Simulation summary

- Pd1 Ti1 V2 (Ama2, orthorhombic): r2SCAN energy above the ground-state hull 53 meV/atom, cohesive energy Ec 4.77 eV/atom, total density of states (TDOS) at EF 0.84 per eV per atom, band-structure Sommerfeld coefficient γ_band 7.92 mJ/(mol K²), crystal density 7.26 g/cc
- Ir5 Sc4 Zr1 (P4/mmm, tetragonal): r2SCAN energy above the ground-state hull 22 meV/atom, cohesive energy Ec 6.81 eV/atom, total density of states (TDOS) at EF 0.34 per eV per atom, band-structure Sommerfeld coefficient γ_band 8.1 mJ/(mol K²), crystal density 12.14 g/cc, formation energy per atom including spin-orbit coupling -1.051 eV/atom
- Al1 Nb1 Pt1 (P63/mmc, hexagonal): r2SCAN energy above the ground-state hull 58 meV/atom, cohesive energy Ec 5.99 eV/atom, total density of states (TDOS) at EF 0.61 per eV per atom, band-structure Sommerfeld coefficient γ_band 4.32 mJ/(mol K²), crystal density 11.04 g/cc, formation energy per atom including spin-orbit coupling -0.749 eV/atom
- Hf2Fe3Si (P63/mmc): r2SCAN energy above the ground-state hull 0.0 meV/atom, cohesive energy Ec 5.71 eV/atom, total density of states (TDOS) at EF 0.35 per eV per atom, band-structure Sommerfeld coefficient γ_band 4.92 mJ/(mol K²), crystal density 10.8 g/cc, formation energy per atom including spin-orbit coupling -0.487 eV/atom
- N1 Ti3 (R-3c, rhombohedral): r2SCAN energy above the ground-state hull 27 meV/atom, cohesive energy Ec 5.78 eV/atom, total density of states (TDOS) at EF 0.75 per eV per atom, band-structure Sommerfeld coefficient γ_band 7.08 mJ/(mol K²), crystal density 4.75 g/cc
- B1 Rh3 U1 (Pm-3m, cubic): r2SCAN energy above the ground-state hull 12 meV/atom, cohesive energy Ec 6.28 eV/atom, total density of states (TDOS) at EF 0.77 per eV per atom, band-structure Sommerfeld coefficient γ_band 9.15 mJ/(mol K²), crystal density 12.44 g/cc, formation energy per atom including spin-orbit coupling -0.699 eV/atom
- B4 Hf1 V2 (Immm, orthorhombic): r2SCAN energy above the ground-state hull 93 meV/atom, cohesive energy Ec 6.67 eV/atom, total density of states (TDOS) at EF 0.19 per eV per atom, band-structure Sommerfeld coefficient γ_band 3.08 mJ/(mol K²), crystal density 8.13 g/cc, formation energy per atom including spin-orbit coupling -0.891 eV/atom
- Ag6 Al1 Sb1 (P4/mmm, tetragonal): r2SCAN energy above the ground-state hull 84 meV/atom, cohesive energy Ec 2.90 eV/atom, total density of states (TDOS) at EF 0.26 per eV per atom, band-structure Sommerfeld coefficient γ_band 4.96 mJ/(mol K²), crystal density 9.17 g/cc, formation energy per atom including spin-orbit coupling 0.017 eV/atom